Crystal & Symmetry & System & Theory & Remark & Result \\
\hline
PtCuSb & No. 216 & - & r²SCAN with the coupling to phonons & - & electronic specific heat coefficient γ calculated with r2SCAN 7.16 mJ/(mol K²) \\
Ir3Rh & P-6m2 & - & PBEsol & - & electronic DOS in a window of about ±0.2 eV centered on the Fermi energy 1.292 states/eV per atom \\
Cs$_{2}$AgI & No. 166 & - & HSE06 & - & theoretical smallest direct gap 2.32 eV; mass density 3.47 g cm⁻³; energy relative to the most stable decomposition products 67 meV/atom \\
Zn$_{4}$Te$_{3}$Se & No. 215 & - & PBEsol & doubtful & mean electronic dielectric constant ε$_{∞}$ 8.845; long-wavelength index of refraction (isotropic average) 2.974 \\
cubic double perovskite Sr$_{2}$AlSbO$_{6}$ & - & - & r2SCAN & - & mass density 5.94 g cm⁻³; energy relative to the most stable decomposition products -28 meV/atom; crystal binding energy relative to isolated atoms 5.46 eV/atom \\
cubic BAs & F-43m & +2.4% biaxial strain in the (001) plane, other dimensions held & PET-OMat-S (machine-learned potential) & - & strain energy 14.94 meV/atom; mean in-plane stress σ$_{∥}$ (positive = tensile) 6.831 GPa \\
ThNbN$_{3}$ & No. 161 & - & r2SCAN & - & atomic volume 13.4 A^3/atom \\
LiCu$_{5}$O$_{8}$ & No. 119 & - & r2SCAN & - & atomic volume 9.8 A^3/atom \\